DFT results

At the DFT (r2SCAN) level, SiB4CP4 in R3m shows a unit cell volume (hexagonal axes, 30 atoms) of 345.0 Å³ and a volume per atom of 11.50 Å³.
According to DFT-PBEsol, HfMoCN in R3m has a unit cell volume (hexagonal axes) of 131.0 Å³ and a number of formula units Z of 3.
According to optB86b-vdW, Ag4Pd2GaAl in P-6m2 has a unit cell volume of 137.4 Å³ and a number of formula units Z of 1.
At the DFT-PBEsol level, Sn4ZrGe5 in R3m shows a unit cell volume (hexagonal axes) of 857.4 Å³, a number of formula units Z of 3 and a volume per atom of 28.58 Å³.
At the DFT-PBEsol level, LaLuAl2O6 in R32 shows a unit cell volume (hexagonal axes) of 311.6 Å³, a number of formula units Z of 3 and a volume per atom of 10.39 Å³.
At the DFT-PBE level, CdSnS2 in I4/mcm (remark: doubtful: it relaxed to a cell whose proportions differ from the given one's by over 8%) shows a unit cell volume (Z = 4) of 549.3 Å³ and a volume per atom of 34.33 Å³.
According to PBEsol+D3(BJ), GaBPSb in P3m1 has a unit cell volume (4 atoms) of 74.55 Å³.
According to r²SCAN+rVV10, LaBeB5 in P4mm has a unit cell volume (7 atoms) of 77.00 Å³ and a volume per atom of 11.00 Å³.
At the hybrid DFT (HSE06) level, NaAgTe in P63/mmc shows a unit cell volume of 160.8 Å³, a number of formula units Z of 2 and a volume per atom of 26.80 Å³.
At the DFT (r2SCAN) level, Mg7Ag3 in C2/m shows a unit cell volume (20 atoms) of 392.0 Å³.
According to MACE-MPA-0 (machine-learned potential), Ba2HgMoO6 in Fm-3m has a unit cell volume (Z = 4) of 628.4 Å³.
According to PET-OMat-S+D3(BJ) (machine-learned potential), Ag4AlGa3Se4Te4 in C2 has a unit cell volume (32 atoms) of 873.6 Å³ and a volume per atom of 27.30 Å³.
At the optB88-vdW level, InGaAs2 in P3m1 shows a unit cell volume of 107.8 Å³ and a number of atoms in the cell of 4.
At the rMS-RPBEl level, MgTiNi4 in F-43m shows a unit cell volume of 299.8 Å³ and a number of formula units Z of 4.
At the r²SCAN+rVV10 level, NdAl3Br12 in P3121 shows a unit cell volume of 1676 Å³ and a number of atoms in the cell of 48.
According to DFT-PBE, GeSiCSn in P3m1 has a unit cell volume (4 atoms) of 76.77 Å³ and a volume per atom of 19.19 Å³.
At the r²SCAN+rVV10 level, ZrTiNi4Te6 in Pm shows a unit cell volume of 279.4 Å³ and a number of formula units Z of 1.
At the DFT (r2SCAN) level, SrV2F6 in C2/m shows a unit cell volume (18 atoms) of 275.8 Å³.
According to r²SCAN+SOC, Nb9Fe2Ru in C2/m has a unit cell volume (24 atoms) of 389.3 Å³.
At the MACE-MPA-0 (machine-learned potential) level, NiBi4 in P4/nbm shows a unit cell volume (10 atoms) of 277.2 Å³ and a volume per atom of 27.72 Å³.
According to SevenNet-l3i5 (machine-learned potential), Y6ScInN8 in C2/m has a unit cell volume of 454.8 Å³, a number of formula units Z of 2 and a volume per atom of 14.21 Å³.
At the DFT (r2SCAN) level, HfTa7Nb8C16 in P-1 shows a unit cell volume (32 atoms) of 360.3 Å³.
At the DFT-PBE level, NbMoRu6 in P4/mmm shows a unit cell volume of 115.7 Å³, a number of formula units Z of 1 and a volume per atom of 14.47 Å³.
At the PET-OMat-S (machine-learned potential) level, PdNiGe2 in Pmn21 shows a unit cell volume (8 atoms) of 121.8 Å³.